{"compound": "orthorhombic Zn₅Hg₂Se₇", "space_group": "Imm2", "system": "Sb-on-Hg substitution (SbHg), sublattice concentration 1/4", "method": "DFT-LDA", "remark": "doubtful: it includes the strain energy of another functional's geometry", "ΔE_sub [eV]": 1.84}
{"compound": "trigonal Al₂Zn₂MgBa", "space_group": "P3̄m1", "system": "In-on-Zn substitution (InZn), sublattice concentration 1/8", "method": "HSE", "ΔE_sub [eV]": -0.04}